Simulation summary

DFT (r2SCAN) run on tetragonal Ga2ZnCu5 in I4/mmm, tetragonal finished: spectral width of the indefinite-permittivity range = 0.00 eV, average interband ε₂ between 800 and 2500 nm = 23
DFT (r2SCAN) run on tetragonal InHfSc6 in P4/mmm, tetragonal finished: spectral width of the indefinite-permittivity range = 0.00 eV, average interband ε₂ between 800 and 2500 nm = 44
DFT (r2SCAN) run on orthorhombic RhV12Si3 in Pmmm, orthorhombic finished: spectral width of the indefinite-permittivity range = 0.00 eV, average interband ε₂ between 800 and 2500 nm = 65
DFT (r2SCAN) run on tetragonal Rh4MgSr2Ge3 in P-4m2, tetragonal finished: spectral width of the indefinite-permittivity range = 0.00 eV, average interband ε₂ between 800 and 2500 nm = 36
DFT (r2SCAN) run on tetragonal Al3CuSr in I4mm, tetragonal finished: spectral width of the indefinite-permittivity range = 0.00 eV, average interband ε₂ between 800 and 2500 nm = 24
DFT (r2SCAN) run on orthorhombic Pt3Sr2 in Immm, orthorhombic finished: spectral width of the indefinite-permittivity range = 0.00 eV, average interband ε₂ between 800 and 2500 nm = 26
DFT (r2SCAN) run on tetragonal Al5IrMg in P4/mmm, tetragonal finished: spectral width of the indefinite-permittivity range = 0.00 eV, average interband ε₂ between 800 and 2500 nm = 41
DFT (r2SCAN) run on rhombohedral CuNi4Co2 in R-3m, rhombohedral finished: spectral width of the indefinite-permittivity range = 0.00 eV, average interband ε₂ between 800 and 2500 nm = 37